First-principles data

r²SCAN run on CaAs3 in C2/m finished: total magnetic moment = 0.00 μB/formula unit
GGA-PBE run on triclinic Cs3LiBSe4 in P-1 finished: magnetic moment = 0.00 μB/formula unit
r²SCAN run on orthorhombic PuIn5 in Cmmm finished: magnetic moment per formula unit = 0.00 μB
LDA run on monoclinic tungsten dioxide in P21/c finished: net magnetic moment = 0.00 μB per formula unit